CaAgZnIn (space group #216) | DFT-r2SCAN | number of electrons in occupied 4d states per Ag atom: 9.9 | DOS-weighted average of E − EF over occupied Ag 4d states: -5.12 eV | number of electrons in occupied 3d states per Zn atom: 10 | DOS-weighted average of E − EF over occupied Zn 3d states: -7.53 eV | number of electrons in occupied 5s states per In atom: 1.5 | DOS-weighted average of E − EF over occupied In 5s states: -5.72 eV
Pt₂Al (space group #62), at 300 K | DFT-r2SCAN | cubic anharmonic force as a percentage of the harmonic force at classical thermal displacements: 19 | four-phonon share of heat-carrying phonon scattering in per cent: 10 | percentage contribution of tunneling to thermal conductivity: 7